r²SCAN with spin–orbit coupling predicts that holes in orthorhombic Ca3P4 (Fdd2, No. 43) (remark: The undoped crystal's own electrons and holes change the coefficient by 10 μV/K or more up to 10¹⁹ per cm³ at 900 K, and the second set's often at heavier doping and lower temperature too. Those values hang on the gap, and on giving electrons and holes the same relaxation time. r2SCAN usually makes a gap too narrow. HSE06 gives these bands a gap of 1.47 eV) has a Seebeck coefficient at 600 K (doping 1e+18 per cm³) of 733 μV/K, a Seebeck coefficient at 600 K (doping 1e+19 per cm³) of 535 μV/K, a Seebeck coefficient at 600 K (doping 1e+20 per cm³) of 337 μV/K and a Seebeck coefficient at 600 K (doping 1e+21 per cm³) of 143 μV/K. r²SCAN with spin–orbit coupling predicts that electrons in Ca2BiScO6 (P21/c) has a Seebeck coefficient at 600 K (doping 1e+18 per cm³) of -599 μV/K, a Seebeck coefficient at 600 K (doping 1e+19 per cm³) of -404 μV/K, a Seebeck coefficient at 600 K (doping 1e+20 per cm³) of -226 μV/K and a Seebeck coefficient at 600 K (doping 1e+21 per cm³) of -100 μV/K. r²SCAN with spin–orbit coupling predicts that holes in monoclinic KCu3Se2 (C2/m, No. 12) (remark: The undoped crystal's own electrons and holes change the coefficient by 10 μV/K or more up to 10¹⁹ per cm³ at 600 K and up to 10²⁰ at 900 K, and the second set's often at heavier doping and lower temperature too. Those values, of which some even have their sign reversed, hang on the gap, and on giving electrons and holes the same relaxation time. r2SCAN usually makes a gap too narrow. HSE06 gives these bands a gap of 1.02 eV) has a Seebeck coefficient at 600 K (doping 1e+18 per cm³) of -25 μV/K, a Seebeck coefficient at 600 K (doping 1e+19 per cm³) of 422 μV/K, a Seebeck coefficient at 600 K (doping 1e+20 per cm³) of 281 μV/K and a Seebeck coefficient at 600 K (doping 1e+21 per cm³) of 118 μV/K. HSE06 with spin–orbit coupling predicts that mobile electrons in rhombohedral Ba6Y2W3O18 (R-3m, No. 166) has a Seebeck coefficient at 600 K (doping 1e+18 per cm³) of -749 μV/K, a Seebeck coefficient at 600 K (doping 1e+19 per cm³) of -551 μV/K, a Seebeck coefficient at 600 K (doping 1e+20 per cm³) of -352 μV/K and a Seebeck coefficient at 600 K (doping 1e+21 per cm³) of -147 μV/K. r²SCAN with spin–orbit coupling gives mobile electrons in monoclinic YBiO3 (C2/m, No. 12) a Seebeck coefficient at 600 K (doping 1e+18 per cm³) of -639 μV/K, a Seebeck coefficient at 600 K (doping 1e+19 per cm³) of -441 μV/K, a Seebeck coefficient at 600 K (doping 1e+20 per cm³) of -248 μV/K and a Seebeck coefficient at 600 K (doping 1e+21 per cm³) of -95 μV/K. HSE06 with spin–orbit coupling gives holes in trigonal MgZn2As2 (P-3m1, No. 164) a Seebeck coefficient at 600 K (doping 1e+18 per cm³) of 458 μV/K, a Seebeck coefficient at 600 K (doping 1e+19 per cm³) of 374 μV/K, a Seebeck coefficient at 600 K (doping 1e+20 per cm³) of 189 μV/K and a Seebeck coefficient at 600 K (doping 1e+21 per cm³) of 75 μV/K. r²SCAN with spin–orbit coupling predicts that mobile electrons in rhombohedral Ba2NF (R-3m, No. 166) (remark: The undoped crystal's own electrons and holes change the coefficient by 10 μV/K or more up to 10¹⁸ per cm³ at 900 K, and the second set's often at heavier doping and lower temperature too. Those values hang on the gap, and on giving electrons and holes the same relaxation time. r2SCAN usually makes a gap too narrow. HSE06 gives these bands a gap of 1.89 eV) has a Seebeck coefficient at 600 K (doping 1e+18 per cm³) of -617 μV/K, a Seebeck coefficient at 600 K (doping 1e+19 per cm³) of -419 μV/K, a Seebeck coefficient at 600 K (doping 1e+20 per cm³) of -227 μV/K and a Seebeck coefficient at 600 K (doping 1e+21 per cm³) of -77 μV/K. HSE06 with spin–orbit coupling predicts that mobile electrons in hexagonal ScAlCO (P63mc, No. 186) has a Seebeck coefficient at 600 K (doping 1e+18 per cm³) of -679 μV/K, a Seebeck coefficient at 600 K (doping 1e+19 per cm³) of -481 μV/K, a Seebeck coefficient at 600 K (doping 1e+20 per cm³) of -288 μV/K and a Seebeck coefficient at 600 K (doping 1e+21 per cm³) of -124 μV/K.